Simulation summary

formula; symmetry; functional; remark; result
PtSe4Zr; R-3m, #166; r2SCAN+rVV10; -; "unit cell volume (hexagonal axes, 18 atoms) 437.9 Å³; volume per atom 24.33 Å³"
cubic O3SrTi; Pm-3m, #221; LDA; -; "volume of the conventional unit cell (5 atoms) 57.58 Å³; volume per atom 11.52 Å³"
Ga2O5Si; C2/c, #15; r2SCAN; -; unit cell volume (Z = 4) 292.2 Å³
Al4CoPtRh; C2/m, #12; r2SCAN+rVV10; -; unit cell volume (28 atoms) 393.0 Å³
AsBiCs3Na2Rb; P3m1, #156; PET-MAD-S 1.6 (machine-learned potential); -; "unit cell volume 346.0 Å³; number of atoms in the cell 8; volume per atom 43.24 Å³"
GeN2Zn; R3m, #160; PBE+D3; -; "conventional cell volume (hexagonal axes) 143.3 Å³; number of atoms in the cell 12; volume per atom 11.94 Å³"
AgCl3K; R-3c, #167; r2SCAN; -; "cell volume V (hexagonal axes, 30 atoms) 766.7 Å³; volume per atom 25.56 Å³"
AgInSn5; P4/mmm, #123; r2SCAN; -; "volume of the conventional unit cell 190.3 Å³; number of formula units Z 1; volume per atom 27.19 Å³"
AgAlIn4Se8; P-42m, #111; r2SCAN+rVV10; -; "volume of the unit cell 387.8 Å³; number of atoms in the cell 14"
Bi2Y; Cmce, #64; MACE-MPA-0 (machine-learned potential); -; "cell volume V 736.5 Å³; number of atoms in the cell 24; volume per atom 30.69 Å³"
BaHf2O6Sr; Fm-3m, #225; MACE-MPA-0 (machine-learned potential); -; cell volume V (40 atoms) 581.5 Å³
Cs2MnBr6; Fm-3m; r2SCAN+U; -; unit cell volume (36 atoms) 1248 Å³
Mo2NO5Sr2; P4/mmm, #123; HSE06; -; cell volume V (Z = 1) 123.1 Å³
In2N4ScY; Pmm2, #25; HSE06; -; volume of the unit cell (8 atoms) 126.6 Å³
O6ReW; Pmma, #51; LDA; -; "unit cell volume (16 atoms) 186.6 Å³; volume per atom 11.66 Å³"
AlN4Y3; P-43m, #215; PBEsol; -; "unit cell volume 126.0 Å³; number of formula units Z 1"
CaMgAsBr; Pmm2; PBE; doubtful: it relaxed to a cell whose proportions differ from the given one's by over 8%; "cell volume (4 atoms) 133.9 Å³; volume per atom 33.48 Å³"
NbS3Tl; Pnma, #62; r2SCAN+rVV10; -; unit cell volume (Z = 4) 457.8 Å³
BrLa2O4Sm; P4/mmm, #123; MACE-MPA-0 (machine-learned potential); -; conventional cell volume (8 atoms) 157.0 Å³
Cr4Ga3N3V2; Cmcm, #63; r2SCAN; -; "unit cell volume 565.0 Å³; number of formula units Z 4"
CdHgTe2; I-42d, #122; r2SCAN; -; "volume of the conventional unit cell (16 atoms) 566.4 Å³; volume per atom 35.40 Å³"
In18MoO36ReRu; P3, #143; r2SCAN; -; unit cell volume (Z = 1) 698.8 Å³
Hf6In2S; Fm-3m, #225; PBEsol; -; cell volume (36 atoms) 754.4 Å³
Ta2VW; Fm-3m, #225; r2SCAN; -; unit-cell volume (16 atoms) 265.6 Å³
La3Po4; Cmmm, #65; r2SCAN; -; volume of the conventional unit cell (14 atoms) 576.0 Å³
Ge3Sn; P3m1, #156; GFN1-xTB (tight binding); -; "cell volume V 210.1 Å³; number of atoms in the cell 8; volume per atom 26.26 Å³"
Tl6TeO6; R-3; PET-OMat-S (machine-learned potential); -; conventional cell volume (hexagonal axes, Z = 3) 926.1 Å³
KLiMn2O4; Cmcm, #63; r2SCAN+U+rVV10; -; "cell volume V 347.8 Å³; number of formula units Z 4"
Ba3FeNbO9Ta; P3m1, #156; PBEsol; -; cell volume V (Z = 1) 200.8 Å³
C8Ga4Nb9; R-3m, #166; r2SCAN; -; "conventional cell volume (hexagonal axes, Z = 3) 820.9 Å³; volume per atom 13.03 Å³"
C12H13F3N2O4; P21, #4; r2SCAN+rVV10; -; "unit-cell volume 621.5 Å³; number of formula units Z 2"
N2OZr2; I4/mmm, #139; LDA; -; unit cell volume (Z = 2) 169.7 Å³